Computed values

compound & symmetry & method & result \\
\hline
HfZr2S2Se4 & Cm & HSE06+D3(BJ) & theoretical band gap 1.20 eV \\
MnPd6Sb & P4/mmm & r2SCAN & nearest neighbours (Pd–Pd) 2.75 Å; nearest neighbours (Mn–Pd) 2.79 Å; nearest neighbours (Pd–Sb) 2.79 Å \\